{"compound": "Bi5FeTi3O15", "space_group": "Cm", "method": "r²SCAN+U", "volume of the unit cell [Å³]": 631.7, "number of formula units Z": 2}
{"compound": "Au3Zn8", "space_group": "C2/m", "method": "r²SCAN", "unit cell volume [Å³]": 326.5, "number of formula units Z": 2, "volume per atom [Å³]": 14.84}
{"compound": "Bi2Sb2SSeTe4", "space_group": "Cm", "method": "optPBE-vdW", "conventional cell volume [Å³]": 655.9, "number of atoms in the cell": 20, "volume per atom [Å³]": 32.79}
{"compound": "Mo3CP", "space_group": "Cmcm", "method": "r²SCAN", "cell volume V (Z = 4) [Å³]": 255.4, "volume per atom [Å³]": 12.77}